Simulation summary

Formula & Space group & Case & Functional & Remark & Lattice thermal conductivity within one 100 nm grain (a) [W/(m K)] & Lattice thermal conductivity within one 100 nm grain (b) [W/(m K)] & Lattice thermal conductivity within one 100 nm grain (c) [W/(m K)] \\
\hline
tetragonal AgIn4AlSe8 & #111 & T/K = 600 & r2SCAN+rVV10 & - & 0.79 & 0.79 & 0.33 \\
monoclinic MnSbSe4 & #12 & T/K = 600 & r2SCAN+rVV10 & metallic, and in good metals electrons carry most of the heat; the lattice part leaves out scattering by electrons, so may be too high & 0.47 & 4.1 & 3.2 \\
CuIn2PS2 & I-4m2 & at 600 K & r2SCAN meta-GGA & - & 2.2 & 2.2 & 1.4 \\
trigonal Ca2SnSe3 & #164 & T/K = 300 & r2SCAN+rVV10 & - & 1.6 & 1.6 & 1.4 \\
monoclinic FeCr2SeS3 & #8 & T/K = 600 & r2SCAN meta-GGA & - & 0.90 & 1.7 & 1.4 \\
monoclinic Na2Cd3Br8 & #12 & T/K = 300 & r2SCAN+rVV10 & - & 0.40 & 0.59 & 0.63 \\
monoclinic Rb3VO(CO3)(O2)2 & #8 & T/K = 300 & r2SCAN meta-GGA & - & 0.59 & 0.64 & 0.78 \\
rhombohedral boron carbide & #166 & T/K = 300 & r2SCAN meta-GGA & - & 46 & 46 & 51 \\
triclinic La4Co3MnO12 & #2 & T/K = 300 & r2SCAN+U & - & 3.2 & 3.1 & 2.6 \\
RbLaW2O8 & C2/m & at 600 K & r2SCAN meta-GGA & - & 1.2 & 1.3 & 1.3 \\
LaInTeO6 & P-31c & at 600 K & r2SCAN meta-GGA & - & 2.6 & 2.6 & 2.1 \\
Ba5SrTe6 & C2/m & at 600 K & r2SCAN+rVV10 & - & 2.3 & 2.1 & 2.2 \\